With rev-vdW-DF2, we obtain for Ge2Ga2O5 (P-3m1, No. 164) a cell volume V (9 atoms) of 107.0 Å³ and a volume per atom of 11.89 Å³.

Calculations on Ta3ZrSi4 (Pmm2, No. 25) with PET-OMAD-S (machine-learned potential) yield a cell volume V (8 atoms) of 129.5 Å³.